formula; space group; functional; volume [Å³/atom]
Ag2Nb; P6/mmm, No. 191; TPSS; 17.0